| Crystal | Symmetry | System | Method | Average in-plane stress (σxx + σyy)/2 (tensile > 0) [GPa] |
|---|---|---|---|---|
| rhombohedral BaBiO₃ | R3̄, No. 148 | biaxial ε∥ = +1.5%, (112̄0) plane | HSE06 hybrid DFT | 2.116 |